Ta2O5 (C2); r2SCAN shifted to the HSE06 gap; b-axis refractive index at 589 nm 2.20; refractive index n at 15° from [100] (λ = 589 nm) 2.34; refractive index at 589 nm at 43° to the c axis 2.48; vs experiment: Ta2O5 (phase not stated): refractive index 2.24 (single crystal, at 514.5 nm)
KNaTeO3·3H2O (P31c, no. 159); r²SCAN; K phonon band center 118 cm-1; Na phonon band center 184 cm-1; H phonon band center 1694 cm-1; Te phonon band center 173 cm-1; O phonon band center 370 cm-1
Ru3MoNb4 (Pmmm, no. 47); r²SCAN; volume 16 Å³ per atom
WV2CrN4 (Cmmm); DFT-LDA (remark: doubtful: it includes the strain energy of another functional's geometry); E_form -0.9 eV/atom
Ta2YbBa3O9 (P-3m1, no. 164); r²SCAN; average Ba Bader charge 1.58 e; average Yb Bader charge 1.78 e; average Ta Bader charge 2.91 e; average O Bader charge -1.37 e
orthorhombic Ba2ZnAs2(010)/cubic GaN(110) interface; r2SCAN+rVV10 with HSE06 band edges; valence band discontinuity ΔEv (positive if higher in Ba2ZnAs2) 1.90 eV; conduction band discontinuity ΔEc (positive if higher in Ba2ZnAs2) 0.0125 eV
K3NpO8 (P21/c, no. 14); HSE; magnitude of the largest O magnetic moment within atomic spheres 0.34 μ_B
MgZnO2 (I-42d), electrons; r2SCAN+SOC; Seebeck coefficient at 300 K and a carrier concentration of 1e+18 cm⁻³ -342 uV/K; Seebeck coefficient at 300 K and a carrier concentration of 1e+19 cm⁻³ -159 uV/K; Seebeck coefficient at 300 K and a carrier concentration of 1e+20 cm⁻³ -44 uV/K
CeAg2ZnF8 (P-1); r²SCAN; valence-band separation Ev1 − Ev2 0.00 eV
YPt2Si2 (P4/nmm), (001) surface, ending in Y over Pt; r²SCAN; electron work function 2.9 eV
PtCo4Ti (F-43m, no. 216); DFT-LDA (remark: doubtful: it includes the strain energy of another functional's geometry); E_form -0.3 eV/atom
NbHfSi (P4/nmm, no. 129); r²SCAN; magnitude of CQ(Nb) 15.8 MHz; position of the highest-frequency peak in the niobium NQR spectrum 2.63 MHz; electric field gradient Vzz at Si -1.15 ×10²¹ V/m²; EFG asymmetry parameter η at the Si site 0.00
Sn3LaBa (Cmcm, no. 63); r²SCAN; magnitude of CQ(La) 13.1 MHz; position of the highest-frequency peak in the lanthanum NQR spectrum 2.78 MHz
polar orthorhombic hafnium(IV) oxide (Pca21, no. 29), titanium–silicon complex (Ti_Hf–Si_Hf); r²SCAN (remark: the host may rearrange around Si_Hf–Ti_Hf(+2)); (+2/+1) defect level above the top of the valence band 0.00 eV
51R-carborundum; r²SCAN; electronic dielectric constant 6.61; vibrational part of the static dielectric constant 3.32; refr. index 2.57; birefringence magnitude 0.040; R (below Eg) 0.194; electronic polarizability 3.21 Å³ per formula unit; vs experiment: SiC (hexagonal, P63mc): refractive index 2.68 (single crystal, at 495.9 nm, 298 K); SiC (phase not stated): electronic permittivity 6.7 (table mostly at 300 K), size of the birefringence 0.043 (single crystal, at 589 nm)
Ga3Pd2Ce (P6/mmm, no. 191); r²SCAN; average Ce Bader charge 1.52 e; average Pd Bader charge -0.76 e; average Ga Bader charge 0.00 e